Computed values

When a-Sn$_{0.42}$Ga$_{0.29}$In$_{0.15}$Zn$_{0.14}$O$_{1.64}$ is calculated with r2SCAN+rVV10 (remark: a learned potential made the glass), the material density is 6.28 g cm⁻³.
When amorphous hafnium silicon zirconium oxynitride (Hf$_{0.73}$Si$_{0.21}$Zr$_{0.06}$O$_{1.357}$N$_{0.429}$) is calculated with r2SCAN+rVV10 (remark: a learned potential made the glass), the material density is 8.174 g cm⁻³, the elastic modulus is 147.286 GPa, the average cation coordination is 5.744, the average bond length d$_{avg}$ is 2.062 Å and the per-atom formation energy is -3.025 eV atom⁻¹.
When rhombohedral Sn$_3$GeTe$_4$ (R3m, rhombohedral) is calculated with r2SCAN+rVV10, the D$_{calc}$ is 6.25 g cm⁻³, the energy relative to competing phases is 19 meV atom⁻¹ and the cohesive energy is 3.27 eV atom⁻¹.
When amorphous aluminum hafnium oxynitride (Al$_{0.83}$Hf$_{0.17}$O$_{1.001}$N$_{0.389}$) is calculated with r2SCAN+rVV10 (remark: a learned potential made the glass), the material density is 4.62 g cm⁻³.
We ran r2SCAN on PbZrO4 (P2/c) and found that its D$_{calc}$ is 7.64 g cm⁻³, its energy relative to competing phases is 35 meV atom⁻¹ and its cohesive energy is 5.63 eV atom⁻¹.
When Si-III (-1.5% axial strain in the [001] direction) is calculated with r2SCAN, the D$_{calc}$ is 2.570 g cm⁻³, the nearest-neighbor distance averaged over all atoms is 2.313 Å, the d$_{min}$(Si–first shell) is 2.313 Å, the maximum distance from Si to its first-shell neighbors is 2.392 Å and the mean lateral strain ε$_{lat}$ is 0.257 %. Experiment gives Si (Si-III (gamma), cubic, Ia-3) a density of 2.559 g/cm³ (metastable, after pressure release).
We ran r2SCAN+rVV10 on a-Ta$_{0.51}$Ba$_{0.25}$Si$_{0.17}$Zr$_{0.07}$O$_2$ (remark: a learned potential made the glass) and found that its material density is 6.24 g cm⁻³.
When Ga2SiSe (Cm) is calculated with r2SCAN, the D$_{calc}$ is 4.407 g cm⁻³ and the nearest-neighbor distance averaged over all atoms is 2.424 Å.
We ran r2SCAN+rVV10 on ZrN2O5 (P-1) and found that its D$_{calc}$ is 2.78 g cm⁻³, its energy relative to competing phases is 66 meV atom⁻¹ and its cohesive energy is 5.22 eV atom⁻¹.
When triclinic Sn$_2$Ge$_2$O$_7$ (P$\bar{1}$, triclinic) is calculated with r2SCAN+rVV10, the D$_{calc}$ is 5.56 g cm⁻³, the energy relative to competing phases is 109 meV atom⁻¹ and the cohesive energy is 4.92 eV atom⁻¹.
We ran r2SCAN+rVV10 on HfMo2S8W (C2) and found that its D$_{calc}$ is 5.893 g cm⁻³, its nearest-neighbor distance averaged over all atoms is 2.420 Å, its lattice parameter a is 6.574 Å, its b-axis length is 11.32 Å, its cell parameter along the c axis is 6.358 Å and its β (conventional cell) is 105.1 degrees.
When rhombohedral Mg$_2$FeCu$_3$ (R$\bar{3}$m, rhombohedral) is calculated with r2SCAN (remark: not the ground state), the D$_{calc}$ is 5.676 g cm⁻³, the nearest-neighbor distance averaged over all atoms is 2.600 Å, the lattice parameter a is 4.998 Å, the cell parameter along the c axis is 11.97 Å and the ⟨d⟩ from the Fe site to its 6 NNs is 2.462 Å.
When cubic Cs$_3$TlSiTe$_4$ (P$\bar{4}$3n, cubic) is calculated with r2SCAN+rVV10, the D$_{calc}$ is 4.74 g cm⁻³, the energy relative to competing phases is 31 meV atom⁻¹ and the cohesive energy is 3.00 eV atom⁻¹.
When hexagonal Ta$_2$CAs (P6$_3$/mmc, hexagonal) is calculated with r2SCAN, the D$_{calc}$ is 13.12 g cm⁻³, the energy relative to competing phases is -1 meV atom⁻¹, the cohesive energy is 7.27 eV atom⁻¹ and the density of states at the Fermi level is 0.28 per eV per atom.
We ran r2SCAN on tetragonal YFe$_4$Ge$_2$ (P4$_2$/mnm, tetragonal) and found that its D$_{calc}$ is 7.14 g cm⁻³, its energy relative to competing phases is 69 meV atom⁻¹, its cohesive energy is 4.64 eV atom⁻¹ and its density of states at the Fermi level is 0.50 per eV per atom.
We ran r2SCAN on tetragonal BaLa$_2$O$_2$ (I4/mmm, tetragonal) (spin polarization neglected) and found that its D$_{calc}$ is 4.27 g cm⁻³, its cohesive energy is 5.52 eV atom⁻¹ and its density of states at the Fermi level is 0.817 per eV per atom.
We ran r2SCAN on Zn4Te3Se (Pmn21) and found that its D$_{calc}$ is 5.55 g cm⁻³, its energy relative to competing phases is 15 meV atom⁻¹ and its cohesive energy is 2.53 eV atom⁻¹.
When orthorhombic YCoHfN$_3$ (Pmmn, orthorhombic) is calculated with r2SCAN, the D$_{calc}$ is 8.80 g cm⁻³, the energy relative to competing phases is 7 meV atom⁻¹ and the cohesive energy is 6.32 eV atom⁻¹.
We ran r2SCAN+rVV10 on ZrCoNi2P (Pmm2) (no spin) and found that its D$_{calc}$ is 7.77 g cm⁻³, its cohesive energy is 5.48 eV atom⁻¹ and its density of states at the Fermi level is 1.225 per eV per atom.
When orthorhombic Ba$_2$SnWS$_6$ (Pmn2$_1$, orthorhombic) is calculated with r2SCAN, the D$_{calc}$ is 4.907 g cm⁻³, the nearest-neighbor distance averaged over all atoms is 2.557 Å, the lattice parameter a is 6.930 Å, the b-axis length is 6.803 Å, the cell parameter along the c axis is 11.05 Å and the ⟨d⟩ from the W site to its 6 NNs is 2.452 Å.
When monoclinic MgNi$_2$Pd$_9$Te$_2$ (Pm, monoclinic) is calculated with r2SCAN, the D$_{calc}$ is 10.11 g cm⁻³, the energy relative to competing phases is 62 meV atom⁻¹, the cohesive energy is 4.00 eV atom⁻¹ and the density of states at the Fermi level is 0.57 per eV per atom.
We ran r2SCAN on cubic Au$_3$Hg$_7$ (Im$\bar{3}$m, cubic) and found that its D$_{calc}$ is 13.97 g cm⁻³, its energy relative to competing phases is 36 meV atom⁻¹, its cohesive energy is 1.33 eV atom⁻¹ and its density of states at the Fermi level is 0.33 per eV per atom.
We ran r2SCAN on orthorhombic MnGaN$_2$ (Pna2$_1$, orthorhombic) and found that its D$_{calc}$ is 5.51 g cm⁻³, its energy relative to competing phases is 198 meV atom⁻¹ and its cohesive energy is 4.33 eV atom⁻¹.
We ran r2SCAN+rVV10 on monoclinic AgInSeS (Cc, monoclinic) and found that its D$_{calc}$ is 5.38 g cm⁻³, its energy relative to competing phases is 5 meV atom⁻¹ and its cohesive energy is 3.42 eV atom⁻¹.